DFT results

HSE06 predicts that a germanium-for-silicon substitution next to a missing nitrogen atom (Ge_Si–v_N) in β-N4Si3 (space group P63/m) has a M_tot (q = +3) of 0 μ_B, a M_tot (q = +1) of 0 μ_B, a M_tot (q = 0) of 1 μ_B, a M_tot (q = -1) of 0 μ_B, a M_tot (q = -2) of 1 μ_B and a M_tot (q = -3) of 0 μ_B.
r2SCAN shifted to the HSE06 gap+SOC predicts that BiClF2 (space group Cmcm) has a lowest photon energy with direct absorption coefficient α_dir ≥ 1 μm⁻¹ of 3.84 eV, a calculated blueshift of the absorption onset from the bandgap of 0.07 eV, a lowest photon energy with direct absorption coefficient α_dir ≥ 10 μm⁻¹ of 3.92 eV, an optical absorption coefficient for vertical transitions at a wavelength of 589 nm of 0.00 per μm and an ideal solar conversion efficiency of a 0.5 micron thick PV cell without phonon-assisted absorption of 0.2 %.
PBEsol gives O4SiTi (space group F-43m) a compression modulus of 117 GPa.
r2SCAN with HSE06 band edges gives Fe on Sc's site in KScO2 (space group R-3m) (in the growth that favours it most) an E_f(q = +2, E_F = E_VBM) of -1.73 eV, an E_f(q = 0, E_F = E_VBM) of 0.95 eV, an E_f(q = -1, E_F = E_VBM) of 4.47 eV, an E_f(q = -2, E_F = E_VBM) of 9.74 eV and an E_f(q = -3, E_F = E_VBM) of 15.98 eV.
r2SCAN gives Rb2HfW3O12 (space group R-3m) a hull distance of 13 meV atom⁻¹, an atomization energy per atom of 6.26 eV per atom, a ρ of 6.47 g/cm^3 and a formation enthalpy with spin-orbit coupling of -2.595 eV per atom.
r2SCAN+U predicts that Cr2SnV3(PO4)6 (space group P1) has a calculated energy gap of 0.00 eV.
PBEsol predicts that Al2As3In2P (space group P-4m2) ((110)-plane biaxial strain: +2%, cell clamped out of plane) has a frequency of the lowest Γ-point optical mode (negative values denote imaginary frequencies) of 57.71 1/cm.
PBEsol gives GaO3Sb (space group Pnma) (same cell size and shape as SbInO3) an electron effective mass m* of 1.14 m0.